Computed values

According to r2SCAN+rVV10, WO3 [P-421c] has a magnetic moment of 0.00 μB/formula unit. At the r2SCAN+D4 level, monoclinic Si2OBr2 [C2/m] shows a total spin moment of 0.00 μB/formula unit. At the r2SCAN+rVV10 level, tetragonal Sc4AsS3 [I4/mmm] shows a total magnetic moment per formula unit of 0.00 μB. According to PBE+U, rhombohedral Bi4Mn3FeO12 [R3] (remark: another spin order may be lower) has a magnetic moment of 7.0 μB per formula unit. According to DFT-r2SCAN, Cr2VO6 [P42/mnm] has a magnetic moment per formula unit of 5.00 μB. At the RPBE level, InMnO3 [P63/mmc] (remark: not the ground state) shows a magnetic moment of 3.87 μB/formula unit. According to r2SCAN+U, orthorhombic Ni2WO6 [Pbcn] (remark: the magnetic order is undecided) has a magnetic moment of 4.00 μB/formula unit. At the DFT-r2SCAN level, hexagonal CePdBi [P63/mmc] shows a M_tot of 1.02 μB per formula unit. At the DFT-r2SCAN level, cubic CdSc2S4 [Fd-3m] shows a net magnetic moment of 0.00 μB/formula unit. At the DFT-r2SCAN level, orthorhombic ReFeB [Pnma] shows a magnetic moment of 0.00 μB/formula unit. According to r2SCAN+rVV10, triclinic C6H16CoN10O8 [P-1] has a M_tot of 3.00 μB per formula unit. According to DFT-r2SCAN, monoclinic GdReO4Cl2 [C2/m] (remark: the magnetic order is undecided) has a M_tot per f.u. of 7.00 μB. According to r2SCAN+U, tetragonal CoAsO4 [I-4] has a magnetic moment of 0.00 μB/formula unit. At the DFT-PBEsol level, cubic Ir7Ga [Fm-3m] shows a magnetic moment of 0.00 μB/formula unit. According to r2SCAN+rVV10, monoclinic Na2NiF4 [Cm] (remark: the magnetic order is undecided) has a total magnetic moment of 2.00 μB per formula unit. According to r2SCAN+rVV10, orthorhombic copper indium selenide [Pbam] has a total spin moment of 0.00 μB per formula unit.